DFT results

Within r²SCAN, glassy Si$_{16}$Al$_{13.4}$Y$_{8.8}$O$_{55}$N$_{6.8}$ (remark: a learned potential made the glass) is found to have a formation energy of -2.975 eV per atom. Within r²SCAN, amorphous Si71Ta29 oxide (remark: a learned potential made the glass) is found to have a formation energy of -2.922 eV per atom. glassy Si$_{19.7}$Al$_{18.2}$O$_{52.8}$N$_{9.3}$ was studied in r²SCAN (remark: a learned potential made the glass), where its formation energy equals -2.664 eV per atom. Within r²SCAN, glassy Si$_{23.6}$La$_{11.6}$O$_{64.7}$ (remark: a learned potential made the glass) is found to have a formation energy of -3.189 eV per atom. glassy Si$_{29.6}$Ta$_{5.6}$O$_{48}$N$_{16.8}$ was studied in r²SCAN (remark: a learned potential made the glass), where its formation energy equals -2.332 eV per atom. glassy Si$_{21.5}$Ta$_{7.8}$Sc$_{3.3}$O$_{67.4}$ was studied in r²SCAN (remark: a learned potential made the glass), where its formation energy equals -2.981 eV per atom. glassy Si$_{19.3}$La$_{18.6}$O$_{53.4}$N$_{8.7}$ was studied in r²SCAN (remark: a learned potential made the glass), where its formation energy equals -3.061 eV per atom. Within r2SCAN+rVV10, glassy antimony-selenium (29 at.% Sb and 71 at.% Se) is found to have a formation energy of -0.100 eV per atom. glassy Sr$_{19.9}$Si$_{16.7}$Y$_{4.1}$O$_{59.3}$ was studied in r²SCAN (remark: a learned potential made the glass), where its formation energy equals -3.246 eV per atom. glassy gallium-germanium-silicon-selenium (9 at.% Ga, 18 at.% Ge, 13 at.% Si and 60 at.% Se) was studied in r2SCAN+D3 (remark: a learned potential made the glass), where its formation energy equals -0.349 eV per atom. glassy Si$_{28.9}$Sc$_{7.7}$O$_{51.3}$N$_{12}$ was studied in r²SCAN (remark: a learned potential made the glass), where its formation energy equals -2.625 eV per atom. Within r2SCAN+D3, glassy arsenic-sulfur (21 at.% As and 79 at.% S) (remark: a learned potential made the glass) is found to have a formation energy of 0.019 eV per atom. glassy Mg$_{23.5}$Si$_{17.7}$O$_{58.8}$ was studied in r²SCAN (remark: a learned potential made the glass), where its formation energy equals -2.924 eV per atom. Within r²SCAN, glassy Si$_{18.4}$Y$_{15.8}$Al$_{3.4}$O$_{56.2}$N$_{6.2}$ (remark: a learned potential made the glass) is found to have a formation energy of -3.103 eV per atom.